## AgNiF₅ (C2/c)
r2SCAN+U results
unit-cell volume (28 atoms): 369.0 Å³

## ZrSiO4 (P-4m2)
MACE-MPA-0 (machine-learned potential) results
unit cell volume (Z = 1): 63.75 Å³

## K2PdF6 (P-3m1)
BLYP results
volume of the conventional unit cell (9 atoms): 146.5 Å³

## SrAu2Sn2 (P4/nmm)
r2SCAN results
unit cell volume (Z = 2): 252.1 Å³
volume per atom: 25.21 Å³